Compound	Space group	Case	Theory	Remark	Result
monoclinic disilver carbonate	-	strained +1.5% in shear between [001] and [010]	HISS	-	lowest Γ-point phonon frequency excluding acoustic modes (imaginary reported as negative) 20.03 1/cm
trigonal TaNiB (0001)	P$\bar{3}$m1, trigonal	-	r2SCAN	-	surface formation energy 1.49 J/m2
tetragonal Hg$_{2}$Cd$_{2}$ZnSe$_{5}$	I$\bar{4}$m2, tetragonal	-	r2SCAN+rVV10	may be too low, without LO-TO splitting	maximum phonon wavenumber 215 1/cm
triclinic Ti$_{2}$SiS$_{5}$	P$\bar{1}$, triclinic	-	r2SCAN+rVV10	-	highest magnetic moment on any atom 0.63 μB; magnetization 0.00 T; Fermi-level spin polarization magnitude 0.00 %; magnetic energy difference ΔE = E$_{other}$ − E$_{FM}$ (lowest-energy other order) -24 meV per magnetic atom
hexagonal AcNiSb	P6$_{3}$/mmc, hexagonal	-	r2SCAN+rVV10	-	formation energy from the elements -0.91 eV per atom
trigonal CsKTeO$_{3}$	P$\bar{3}$m1, trigonal	-	r2SCAN shifted to the HSE06 gap	-	energy at which direct absorption first reaches 1 per micrometre 4.84 eV; calculated absorption onset energy minus bandgap 0.16 eV; energy at which direct absorption first reaches 10 per micrometre 4.88 eV; absorption coefficient at 589 nm from direct transitions 0.00 per μm; ideal solar cell efficiency η (thickness L = 0.5 μm, direct absorption) 0.0 %
TiPH	F-43m	-	MACE-MPA-0 (machine-learned potential)	without LO-TO splitting	ω$_{max}$(Γ) 504 1/cm
monoclinic PtRu$_{2}$(NH$_{3}$)$_{10}$Cl$_{10}$	C2/m, monoclinic	-	r2SCAN+rVV10	-	mass density 2.67 g/cm³
orthorhombic Bi$_{3}$GaS$_{6}$	Cmc2$_{1}$, orthorhombic	Mg substituting for Ga	DD-RSH-CAM	-	(1+/1-) charge transition level above the VBM 1.02 eV; (1+/1-) charge transition level below the CBM 1.10 eV
tetragonal V$_{14}$MoRh	P4/mmm, tetragonal	-	r2SCAN	-	net magnetization 0.10 μB/atom
triclinic GaSe$_{2}$	P$\bar{1}$, triclinic	-	r2SCAN + SOC	-	band gap E$_{g}$ including spin-orbit coupling (r2SCAN) 0.92 eV
hexagonal Ti$_{6}$MnSb$_{2}$	P$\bar{6}$2m, hexagonal	-	r2SCAN	-	D(E$_{F}$) 0.70 per eV per atom
tetragonal BaSc$_{2}$Bi$_{2}$O	P4/mmm, tetragonal	-	r2SCAN+rVV10	-	⟨ε$_{2}$^inter⟩ (800–2500 nm) 9.7
orthorhombic NbAl$_{2}$	Pnma, orthorhombic	-	r2SCAN	-	r2SCAN resistivity of a square wire of width 8 nm at room temperature, including any spin-orbit correction 43.6 μΩ cm; r2SCAN Drude scattering time τ of electrons at room temperature, including any SOC correction 13.9 fs; phonon-limited resistivity at 77 K from the Ziman formula (r2SCAN, including any spin-orbit correction) 2.86 μΩ cm; ħω_p (r²SCAN) 3.62 eV; phonon-limited TCR at room temperature (r2SCAN, including any SOC correction) 0.390 % per K; resistivity anisotropy ρ$_{max}$/ρ$_{min}$ (r2SCAN, with any spin-orbit correction) 1.71
Al2Ti2GeO9	C2/m	H substituting for O (site 3 of 7), 1 in 18	r2SCAN+D3(BJ)	-	substitution energy 4.04 eV
cubic K$_{4}$NaU$_{3}$O$_{12}$	Im$\bar{3}$m, cubic	-	r2SCAN	-	interband ε$_{2}$ at 0.5 eV 5.8; interband ε$_{2}$ at 0.75 eV 1.7; interband ε$_{2}$ at 1 eV 0.87; interband ε$_{2}$ at 1.25 eV 0.48; interband ε$_{2}$ at 1.5 eV 0.27; interband ε$_{2}$ at 2 eV 0.14